Simulation summary

Calculations on PdK₂S₂ [Immm] with optB88-vdW yield a volume of the conventional unit cell of 241.1 Å³, a number of atoms in the cell of 10 and a volume per atom of 24.11 Å³.